DFT results

InB2NSb2 (P3m1) | HSE06 | compression modulus: 104 GPa
CsLiCN2 (P2/c, #13), Zn_Li defect | r2SCAN with HSE06 band edges | no. of unpaired e⁻ (charge +1): 0.00 | no. of unpaired e⁻ (charge 0): 1 | no. of unpaired e⁻ (charge -1): 0.00
SrZnMnF6 (P312) | r2SCAN+U | VBM offset between the two spin channels: 2.11 eV | onset of opposite-spin states above the bottom of the conduction band: 0.30 eV
K2U2VSe6 (C2/m, #12) | r2SCAN+rVV10 | hole mass along the a-axis: 1.0 m_e | effective hole mass parallel to b: 1.9 m_e | hole effective mass perpendicular to the ab plane: 45 m_e
Ba2CaCu3O6 (P4/mmm, #123) | r2SCAN+U | Bader volume averaged over Ba sites: 23.5 Å3 | Bader volume averaged over Ca sites: 11.0 Å3 | Bader volume averaged over Cu sites: 14.2 Å3 | Bader volume averaged over O sites: 13.0 Å3
ZnGaAlO4 (Imma), Zn vacancy | r2SCAN with HSE06 band edges | spectral width of the emission at room temperature (e⁻ capture, initial q = -1): 0.73 eV
TlSbB2O6 (Cc, #9), 121Sb Mössbauer spectrum | r2SCAN | Sb Mössbauer shift δ (w.r.t. InSb): 9.05 mm/s | antimony nuclear quadrupole coupling e²Qq: 3.31 mm/s | Sb-site V_zz: -7.55 ×10²¹ V/m² | Sb-site field-gradient asymmetry parameter: 0.78
RbCsCaH4 (I4mm, #107) | r2SCAN | lowest optical phonon frequency at Γ (imaginary shown as negative): 53.79 cm-1 | mean high-frequency relative permittivity: 2.907 | n_avg (long-wavelength limit, mean over directions): 1.705 | signed birefringence (n_ε − n_ω): -0.014
Fe4Ir (R-3m) | r2SCAN | compression modulus: 207 GPa
Pd8SnTe2 (C2/m, #12) | r2SCAN | Pd 4d electron count per atom (filled states): 9.3 | occupied Pd 4d band center relative to the Fermi level: -2.85 eV | Sn 5s electron count per atom (filled states): 1.4 | occupied Sn 5s band center relative to the Fermi level: -8.15 eV | Sn 5p electron count per atom (filled states): 2.5 | occupied Sn 5p band center relative to the Fermi level: -4.20 eV
PtN2O2 (R-3m, #166), Pd_Pt defect, 1 in every 7 substituted | HSE06 | theoretical max. energy gap near E_F: 2.685 eV | theoretical ε(lowest unoccupied) − ε(highest occupied): 2.685 eV
yttrium sesquioxide (Pbcn, #60), external pressure of 15 GPa | PBEsol | lowest optical phonon frequency at Γ (imaginary shown as negative): 84.75 cm-1 | mean high-frequency relative permittivity: 4.428 | n_avg (long-wavelength limit, mean over directions): 2.104 [measured: Y2O3 (Ia-3) at ambient pressure: electronic permittivity 3.64; Y2O3 (cubic, Ia-3) at ambient pressure: refractive index 1.859 (ceramic, at 4000 nm)]
AgScF4 (P21/c, #14) | r2SCAN | F_vib(50 K): 43 meV/atom | F_vib(100 K): 39 meV/atom | F_vib(200 K): 20 meV/atom | F_vib(298 K): -7 meV/atom | F_vib(600 K): -132 meV/atom | F_vib(1000 K): -355 meV/atom
Ti3MoSi4 (Pmmm, #47), biaxially strained by +3% in the (001) plane | rSCAN | N(E) within ~0.2 eV of E_F: 0.544 states/eV per atom
LaY5Sc2O12 (P1, #1) | HSE06 | theoretical band-gap energy: 6.00 eV
Ca2TiO4 (Pnma, #62), V_O defect, Wyckoff position 4c at (0.05, 0.25, 0.72), growth conditions giving the defect its lowest formation energy | r2SCAN with HSE06 band edges (remark: further charges may be stable) | E_f(q = +2, E_F = E_VBM): -5.34 eV | E_f(q = +1, E_F = E_VBM): -2.30 eV | E_f(q = 0, E_F = E_VBM): 1.33 eV
orthorhombic In4Se3(010) grown on tetragonal AlInAs2(100) [zincblende (110)] | r2SCAN+rVV10 | ideal work of separation (W_sep): 0.631 J m⁻² | shortest nearest-neighbor distance across the interface: 2.43 Å | interfacial dipole energy: -0.461 eV
Y4GeSe3 (I4/mmm, #139) | r2SCAN | unscreened Drude plasma frequency ħω_p: 4.43 eV | smallest eigenvalue of the unscreened plasma frequency tensor: 3.88 eV | lowest bulk plasmon energy: 16.61 eV | solar absorptivity of the opaque material: 56 % | daylight transmittance of a 10 nm film: 54 % | spectral width of the indefinite-permittivity range: 0.00 eV
C18H16FNO (P21, #4) | r2SCAN+rVV10 | theoretical minimum vertical gap between the valence and conduction bands: 3.37 eV
Sc2(SeO3)3·3H2O (R3c, #161) | r2SCAN | average Bader charge of Sc: 2.18 e | average Bader charge of H: 0.64 e | average Bader charge of Se: 2.11 e | average Bader charge of O: -1.21 e
CuGaAl (P4/nmm, #129), Cu_Al[0] defect, cell size N_atoms = 24 | PBEsol | N(E) within ~0.4 eV of E_F: 0.309 states/eV per atom
Ga6N5P (P31m, #157), at the lattice parameters of Al6N5P | PBEsol | theoretical band-gap energy: 1.76 eV
TiAlN2 (I-42d, #122), Zn_Al defect, 1 in every 8 substituted | HSE06 (remark: doubtful: the cells may differ in a second way, such as a distortion that only some of them made, so their differences needn't come from the stated change) | substitutional energy: 1.21 eV
Cs2KLuI6 (Fm-3m, #225) | r2SCAN + spin-orbit coupling | valence-band spin splitting Δ_v: 0.00 meV | linear-in-k valence-band spin-splitting parameter: 0.00 eV Å | CB spin splitting: 0.00 meV | conduction-band spin-splitting coefficient α: 0.00 eV Å